Calculated properties

crystal & symmetry & functional & remark & result \\
\hline
PdPt$_3$Au$_2$Zn$_2$ & I4mm & PET-OMat-S (machine-learned potential) & - & conventional cell volume (Z = 2) 249.8 Å³ \\
GaAlN$_2$ & Pmn2$_1$ & DFT (PBE) & - & conventional cell volume 89.52 Å³; number of formula units Z 2 \\
FeNiPt3 & C2/c & DFT (r2SCAN) & - & conventional cell volume 279.0 Å³; number of atoms in the cell 20 \\
Ti$_3$SnO$_8$ & Immm & DFT (PBEsol) & - & conventional cell volume 259.3 Å³; number of atoms in the cell 24 \\
Sr$_2$Ga$_3$Al$_5$ & P2 & PET-MAD-S 1.6 (machine-learned potential) & - & conventional cell volume 215.3 Å³; number of formula units Z 1 \\
Pt$_7$Ge$_4$ & Imm2 & DFT (r2SCAN) & - & conventional cell volume 358.2 Å³; number of formula units Z 2 \\
KNa2Ag3SbP & R3m & HISS & - & conventional cell volume (hexagonal axes) 621.3 Å³; number of atoms in the cell 24 \\
tetragonal SiS2 & I-42d & DFT (r2SCAN) & - & conventional cell volume 268.1 Å³; number of formula units Z 4 \\
TlY16Ni14PaO56 & C2/m & r²SCAN+U & - & conventional cell volume (Z = 2) 1964 Å³ \\
HfCuGa$_2$ & Cmcm & DFT (PBEsol) & - & conventional cell volume (Z = 4) 246.6 Å³ \\
rocksalt yttrium monosulfide & - & PET-OMat-S (machine-learned potential) & - & conventional cell volume 168.8 Å³; number of formula units Z 4; volume per atom 21.10 Å³ \\
Nb$_3$AsTe$_3$ & P6$_3$/m & DFT (PBEsol) & - & conventional cell volume 328.6 Å³; number of atoms in the cell 14; volume per atom 23.47 Å³ \\
CsPd$_4$Se$_2$Cl$_4$ & I-4m2 & DFT (r2SCAN) & - & conventional cell volume (22 atoms) 689.3 Å³ \\
InAlPSb & R3m & DFT (PBEsol) & - & conventional cell volume (hexagonal axes) 324.1 Å³; number of atoms in the cell 12; volume per atom 27.01 Å³ \\
MgHgTe$_2$ & P-4m2 & MS0 & - & conventional cell volume 136.3 Å³; number of atoms in the cell 4; volume per atom 34.07 Å³ \\
3R-niobium disulfide & - & GFN1-xTB (tight binding) & doubtful: it relaxed to a cell whose proportions differ from the given one's by over 8% & conventional cell volume (hexagonal axes, Z = 3) 143.4 Å³ \\
CoRuCu$_{10}$ & Pm & DFT (PBEsol) & - & conventional cell volume (12 atoms) 137.7 Å³; volume per atom 11.47 Å³ \\
potassium fluoroselenite & P2$_1$/m & DFT-LDA & - & conventional cell volume (Z = 2) 166.1 Å³; volume per atom 16.61 Å³ \\
Ga$_5$As$_2$Sb$_3$ & I-4m2 & DFT (r2SCAN) & - & conventional cell volume 526.5 Å³; number of formula units Z 2 \\
HfCuNi & I4mm & DFT (PBEsol) & - & conventional cell volume 84.91 Å³; number of formula units Z 2; volume per atom 14.15 Å³ \\
LaY$_6$LuSi$_8$ & Cm & PET-OMat-S (machine-learned potential) & - & conventional cell volume (Z = 2) 707.0 Å³; volume per atom 22.09 Å³ \\
CrB-type niobium monoboride & Cmcm & DFT (r2SCAN) & - & conventional cell volume (Z = 4) 91.36 Å³; volume per atom 11.42 Å³ \\
bcc tungsten & - & DFT (r2SCAN) & - & conventional cell volume 31.96 Å³; number of atoms in the cell 2 \\
AgTaP$_2$ & R-3m & DFT (PBEsol) & - & conventional cell volume (hexagonal axes) 198.2 Å³; number of formula units Z 3 \\